formula, symmetry, case, functional, remark, result
Ga5NAs2Sb2, R3m, -, DFT-LDA, -, density of states within about 0.2 eV of the Fermi level 0.138 states/eV per atom
LaPtSn, "P-6m2, #187", "-3.6% equibiaxial strain in (11-20), other strain components zero", r²SCAN+rVV10, -, "density of states within about 0.2 eV of the Fermi level 0.412 states/eV per atom; mean Fermi velocity 4.918 10⁵ m/s; energy relative to the unstrained cell 43.00 meV/atom; mean in-plane stress, positive in tension -8.452 GPa"
Ti6InSb2, "P-62m, #189", "(10-10) facet, thickness t = 6.3 Å", GGA-PBEsol, -, density of states within about 0.2 eV of the Fermi level 2.025 states/eV per atom
MgScBi, "P4/nmm, #129", -, vdW-DF2, -, density of states within about 0.2 eV of the Fermi level 0.665 states/eV per atom
HfSSe, "P63mc, #186", lattice parameters set to ReSSe values, rev-vdW-DF2, -, density of states within about 0.2 eV of the Fermi level 0.822 states/eV per atom
Sb3GaS4Te2, "Cm, #8", lattice parameters set to In3GaS4Te2 values, DFT-LDA, -, density of states within about 0.2 eV of the Fermi level 0.156 states/eV per atom
NbCr2Se6, "C2/m, #12", -, r2SCAN meta-GGA, -, density of states within about 0.2 eV of the Fermi level 0.324 states/eV per atom; spin polarisation near the Fermi level 40.51 %; largest spin moment on one atom 2.851 μB
CuAuSn, "F-43m, #216", -, HSE06 hybrid DFT, -, density of states within about 0.2 eV of the Fermi level 0.284 states/eV per atom; mean Fermi velocity 14.63 10⁵ m/s
Nb5In, P4/mmm, -, r²SCAN+rVV10, -, density of states within about 0.2 eV of the Fermi level 0.759 states/eV per atom
Ti4VN4, I4/m, -, r2SCAN meta-GGA, -, density of states within about 0.2 eV of the Fermi level 0.435 states/eV per atom; shear modulus (Hill average) 162.8 GPa; Young's modulus (Hill average) 401.9 GPa; elastic constant C11 482.8 GPa; elastic constant C12 166.0 GPa; elastic constant C13 112.0 GPa
Sc2Au2Cd3, "R-3m, #166", (0001) plane strained biaxially by -2.4%, GGA-PBEsol, -, "density of states within about 0.2 eV of the Fermi level 0.448 states/eV per atom; energy relative to the unstrained cell 15.23 meV/atom; mean in-plane stress, positive in tension -5.035 GPa"
MgV2S4, "C2/m, #12", -, HSE06 hybrid DFT, "doubtful: a missing or small moment may come from starting with too little spin, or none", density of states within about 0.2 eV of the Fermi level 0.212 states/eV per atom
Sn2GePb5, Pm, +3% biaxial strain in the (001) plane, r2SCAN meta-GGA, -, "density of states within about 0.2 eV of the Fermi level 0.224 states/eV per atom; mean in-plane stress, positive in tension 1.813 GPa"
Am4AsP3, Pm-3m, -, DFT-LDA, -, density of states within about 0.2 eV of the Fermi level 1.658 states/eV per atom; spin polarisation near the Fermi level 98.55 %; largest spin moment on one atom 5.747 μB
SrLa2P, "R3m, #160", "(11-20) facet, thickness t = 4.1 Å", GGA-PBEsol, -, density of states within about 0.2 eV of the Fermi level 1.707 states/eV per atom
In4PAs3, "R-3m, #166", "(11-20) facet, thickness t = 9.9 Å", r²SCAN+D3(BJ), -, density of states within about 0.2 eV of the Fermi level 0.379 states/eV per atom
NbSn2S6, "R-3, #148", -, r²SCAN+D3(BJ), -, density of states within about 0.2 eV of the Fermi level 0.253 states/eV per atom
Mg2Co3Ga, "R-3m, #166", (0001) plane strained biaxially by +2%, r2SCAN meta-GGA, -, "density of states within about 0.2 eV of the Fermi level 0.361 states/eV per atom; spin polarisation near the Fermi level -21.05 %; largest spin moment on one atom 1.630 μB; energy relative to the unstrained cell 9.468 meV/atom; mean in-plane stress, positive in tension 5.102 GPa"
YAgSn, "P63mc, #186", (0001) plane strained biaxially by +3.6%, rSCAN, -, density of states within about 0.2 eV of the Fermi level 0.158 states/eV per atom
Ti4NiAg, "P4/mmm, #123", lattice parameters set to Ti4NiCu values, r²SCAN+rVV10, -, density of states within about 0.2 eV of the Fermi level 0.558 states/eV per atom
Ti6O, "P-31m, #162", -1% [0001] uniaxial strain, DFT-LDA, -, density of states within about 0.2 eV of the Fermi level 0.769 states/eV per atom
In2AlSb3, C2/m, -, GGA-PBEsol, -, density of states within about 0.2 eV of the Fermi level 0.393 states/eV per atom
MgLa2Y, "P4mm, #99", (001) plane strained biaxially by -0.8%, SOGGA, -, "density of states within about 0.2 eV of the Fermi level 1.226 states/eV per atom; mean Fermi velocity 2.879 10⁵ m/s; energy relative to the unstrained cell 0.278 meV/atom; mean in-plane stress, positive in tension -0.217 GPa"
Hf2WPd, P4/mmm, +3% uniaxial strain along [110], GGA-PBEsol, -, "density of states within about 0.2 eV of the Fermi level 0.703 states/eV per atom; mean Fermi velocity 4.143 10⁵ m/s; energy relative to the unstrained cell 10.09 meV/atom; uniaxial stress, positive in tension 5.731 GPa"
Hf4CuN2S, P-6m2, -, r²SCAN+SOC, -, density of states within about 0.2 eV of the Fermi level 0.367 states/eV per atom
Mg5Zn, "R32, #155", "(10-10) facet, thickness t = 9.2 Å", DFT-LDA, -, density of states within about 0.2 eV of the Fermi level 0.449 states/eV per atom
SrHgSn, "P63mc, #186", +2% [0001] uniaxial strain, GGA-PBEsol, -, "density of states within about 0.2 eV of the Fermi level 0.158 states/eV per atom; energy relative to the unstrained cell 1.371 meV/atom; uniaxial stress, positive in tension 0.733 GPa"
SrLaCu2As2, "P-3m1, #164", -, HSE06 hybrid DFT, -, density of states within about 0.2 eV of the Fermi level 0.300 states/eV per atom
Y2Ag2Ga, Cmmm, on the lattice of Y2Cu2Ga, r²SCAN+rVV10, -, density of states within about 0.2 eV of the Fermi level 0.532 states/eV per atom
Zr4TiZn, Cmmm, "(100) surface, 10.8 Å film", r2SCAN meta-GGA, -, density of states within about 0.2 eV of the Fermi level 1.406 states/eV per atom
In8SnPb, C2/m, -1.6% biaxial strain in the (010) plane, HSE12s, -, "density of states within about 0.2 eV of the Fermi level 0.406 states/eV per atom; mean in-plane stress, positive in tension -0.869 GPa"
La5As4Bi, "I4/mmm, #139", "uniaxial strain ∥ [110]: -3%, transverse dimensions constant", v2-sregTM, -, density of states within about 0.2 eV of the Fermi level 0.081 states/eV per atom